Computed values

epsilon-Bi2O3 [Pccn], at 300 K by DFT (r2SCAN) => frequency at 50% cumulative lattice thermal conductivity 32 cm-1, frequency at 90% cumulative lattice thermal conductivity 346 cm-1
KIn(TeO3)2 [Pnma], at 300 K by DFT (r2SCAN) => frequency at 50% cumulative lattice thermal conductivity 41 cm-1, frequency at 90% cumulative lattice thermal conductivity 151 cm-1
Ca₆Se₅S [C2/m], calculated at 600 K by r²SCAN+rVV10 => frequency at 50% cumulative lattice thermal conductivity 63 cm-1, frequency at 90% cumulative lattice thermal conductivity 123 cm-1
Pd₅Al₃ [Pbam], calculated at 600 K by DFT (r2SCAN) => frequency at 50% cumulative lattice thermal conductivity 63 cm-1, frequency at 90% cumulative lattice thermal conductivity 141 cm-1
Lu3CuO6 [P-1], at 300 K by DFT (r2SCAN) => frequency at 50% cumulative lattice thermal conductivity 44 cm-1, frequency at 90% cumulative lattice thermal conductivity 155 cm-1
TmNbO4 [C2/c], at 600 K by DFT (r2SCAN) => frequency at 50% cumulative lattice thermal conductivity 74 cm-1, frequency at 90% cumulative lattice thermal conductivity 391 cm-1
HgZn₃Se₄ [Pmn2₁], calculated at 300 K by r²SCAN+rVV10 => frequency at 50% cumulative lattice thermal conductivity 26 cm-1, frequency at 90% cumulative lattice thermal conductivity 100 cm-1
Li3VO4·6H2O [R3], at 300 K by DFT (r2SCAN) => frequency at 50% cumulative lattice thermal conductivity 47 cm-1, frequency at 90% cumulative lattice thermal conductivity 140 cm-1
K₂Pd(SO₄)₂ [P1̄], calculated at 300 K by DFT (r2SCAN) => frequency at 50% cumulative lattice thermal conductivity 39 cm-1, frequency at 90% cumulative lattice thermal conductivity 291 cm-1
KLiPO₃F·H₂O [P2₁/c], calculated at 300 K by DFT (r2SCAN) => frequency at 50% cumulative lattice thermal conductivity 49 cm-1, frequency at 90% cumulative lattice thermal conductivity 147 cm-1
W3MoSe8 [P-6m2], at 300 K by r²SCAN+rVV10 => frequency at 50% cumulative lattice thermal conductivity 70 cm-1, frequency at 90% cumulative lattice thermal conductivity 112 cm-1
EuCrO₄ [I4₁/amd], calculated at 300 K by DFT (r2SCAN) => frequency at 50% cumulative lattice thermal conductivity 51 cm-1, frequency at 90% cumulative lattice thermal conductivity 101 cm-1
ZnSiAsP [Cc], calculated at 300 K by DFT (r2SCAN) => frequency at 50% cumulative lattice thermal conductivity 48 cm-1, frequency at 90% cumulative lattice thermal conductivity 102 cm-1
LiMgN [Pnma], at 600 K by DFT (r2SCAN) => frequency at 50% cumulative lattice thermal conductivity 134 cm-1, frequency at 90% cumulative lattice thermal conductivity 331 cm-1